Computed values

With r2SCAN+rVV10, we obtain for Ba3Bi2 [#164] (at T = 600 K) a Λ_median of heat-carrying phonons of 8.6 nm, a median group velocity of heat-carrying phonons of 1.4 km/s and a median lifetime of the phonons responsible for heat conduction of 5.3 ps.
With DFT (r2SCAN), we obtain for Ca2Pd5Zn5 [Pmmm] an elastic tensor component C44 of 36.2 GPa, an elastic tensor component C55 of 43.4 GPa and an elastic tensor component C66 of 42.9 GPa.
With r2SCAN+rVV10 with HSE06 band edges, we obtain for an As-on-Sb substitution in KSb [#14] (4e position (0.32, 0.6, 0.29), grown under conditions most conducive to this defect) a defect formation energy E^f for a mid-gap Fermi level of 0.02 eV.
With r2SCAN+rVV10, we obtain for Bi2F7 [P21/m] an effective mass of electrons of 5.30 m_0.